* Mo2WGe2 in P4/mbm: PBEsol+DMFT electronic heat capacity coefficient γ 10.865 mJ/(mol K²)
* orthorhombic ScGaAl in Pnma: DFT-r2SCAN energy above hull 4 meV/atom, cohesive energy 4.07 eV/atom, states at Fermi level 0.63 per eV per atom, unenhanced Sommerfeld coefficient 4.41 mJ/(mol K²), density 4.36 g/cm³